{"compound": "MgTe/CdTe on CdTe(110)", "method": "HSE06 with spin–orbit coupling", "conduction band offset ΔE_c (positive if lower in MgTe) [eV]": -0.955, "valence band offset ΔE_v (positive if lower in CdTe) [eV]": -0.670, "theoretical band gap of MgTe [eV]": 2.891, "theoretical band gap of CdTe [eV]": 1.266}
{"compound": "InAlP (31.25% In)–Al₀.₅Ga₀.₅As₀.₇₅P₀.₂₅ heterointerface on Al₀.₃₇₅Ga₀.₆₂₅P(001)", "method": "HSE06 with spin–orbit coupling", "conduction band offset ΔE_c (positive if lower in In₀.₃₁₂₅Al₀.₆₈₇₅P) [eV]": 0.201, "valence band offset ΔE_v (positive if lower in Al₀.₅Ga₀.₅As₀.₇₅P₀.₂₅) [eV]": -0.499, "theoretical band gap of In₀.₃₁₂₅Al₀.₆₈₇₅P [eV]": 2.00, "theoretical band gap of Al₀.₅Ga₀.₅As₀.₇₅P₀.₂₅ [eV]": 1.70}
{"compound": "BiYO₃–Sr₀.₅Pb₀.₅ZrO₃ heterointerface on Sr₀.₅Pb₀.₅ZrO₃(001)", "method": "a dielectric-dependent hybrid with spin–orbit coupling", "remark": "this method failed a lab check: barrier for electrons", "conduction band offset ΔE_c (positive if lower in BiYO₃) [eV]": 0.497}
{"compound": "β-(In₀.₁₂₅Ga₀.₈₇₅)₂O₃–β-Al₀.₂₅In₀.₂₅Ga₁.₅O₃ heterointerface on β-Ga₂O₃(010)", "method": "a dielectric-dependent hybrid with spin–orbit coupling", "conduction band offset ΔE_c (positive if lower in β-(In0.125Ga0.875)2O3) [eV]": 0.217, "theoretical band gap of β-(In0.125Ga0.875)2O3 [eV]": 4.85, "theoretical band gap of β-Al₀.₂₅In₀.₂₅Ga₁.₅O₃ [eV]": 5.02}
{"compound": "In₀.₆₈₇₅Ga₀.₃₁₂₅As₀.₆₂₅P₀.₃₇₅–InAsP (75% P) heterointerface on InP(001)", "method": "HSE06 with spin–orbit coupling", "conduction band offset ΔE_c (positive if lower in In₀.₆₈₇₅Ga₀.₃₁₂₅As₀.₆₂₅P₀.₃₇₅) [eV]": 0.121, "valence band offset ΔE_v (positive if lower in InAs₀.₂₅P₀.₇₅) [eV]": 0.137, "theoretical band gap of In₀.₆₈₇₅Ga₀.₃₁₂₅As₀.₆₂₅P₀.₃₇₅ [eV]": 0.836, "theoretical band gap of InAs₀.₂₅P₀.₇₅ [eV]": 1.094}
{"compound": "LaScO₃–BaZrO₃ heterointerface on LaSc₀.₇₅Lu₀.₂₅O₃(001)", "method": "a dielectric-dependent hybrid with spin–orbit coupling", "remark": "this method failed a lab check: barrier for electrons", "conduction band offset ΔE_c (positive if lower in LaScO₃) [eV]": -1.22}
{"compound": "ZnSe–Ge heterointerface on Ge(110)", "method": "HSE06 with spin–orbit coupling", "remark": "this method failed a lab check: barrier for electrons", "conduction band offset ΔE_c (positive if lower in ZnSe) [eV]": -0.048, "experimental value": "the interface of Ge with ZnSe: conduction band offset 0.51 eV (ZnSe's edge is the higher, average of several measurements, amorphous and crystalline Ge, photoemission)"}
{"compound": "GaSb–In₀.₅Ga₀.₅As₀.₆₂₅Sb₀.₃₇₅ heterointerface on GaSb(001)", "method": "HSE06 with spin–orbit coupling", "conduction band offset ΔE_c (positive if lower in GaSb) [eV]": -0.622, "valence band offset ΔE_v (positive if lower in In₀.₅Ga₀.₅As₀.₆₂₅Sb₀.₃₇₅) [eV]": 0.249, "theoretical band gap of GaSb [eV]": 0.589, "theoretical band gap of In₀.₅Ga₀.₅As₀.₆₂₅Sb₀.₃₇₅ [eV]": 0.216}